The (100) surface of YAu2Al2 (space group I4/mmm) (6.1 Å film) was studied in TM, where its DOS near EF (about ±0.2 eV) equals 0.691 states/eV per atom.
La2Cu6In (space group P-3m1) was studied in SCAN, where its DOS near EF (about ±0.2 eV) equals 0.501 states/eV per atom.
Within HSEsol, the (100) surface of Ni6GeTe2 (space group I4mm) (5.5 Å film) is found to have a DOS near EF (about ±0.2 eV) of 0.463 states/eV per atom.
Within HSE06 hybrid DFT, orthorhombic Lu3Si7 (space group Cmmm) is found to have a DOS near EF (about ±0.2 eV) of 0.199 states/eV per atom.
Within DFT (PBEsol), orthorhombic MoTi5 (space group Amm2) is found to have a DOS near EF (about ±0.2 eV) of 1.528 states/eV per atom.
orthorhombic C3Hf4Se (space group Cmmm) was studied in HSE06 hybrid DFT, where its DOS near EF (about ±0.2 eV) equals 0.182 states/eV per atom.
orthorhombic BiMnO4 (space group Cmmm) was studied in HSE06 hybrid DFT, where its DOS near EF (about ±0.2 eV) equals 0.126 states/eV per atom, its spin polarization ratio near the Fermi energy equals 23.17 % and its max. atomic spin moment ms equals 3.304 Bohr magnetons.
Within SCAN, tetragonal CoGa4Sc5 (space group P4/mmm) (-3% (001) biaxial strain) is found to have a DOS near EF (about ±0.2 eV) of 0.394 states/eV per atom, a spin polarization ratio near the Fermi energy of 10.12 % and a max. atomic spin moment ms of 1.383 Bohr magnetons.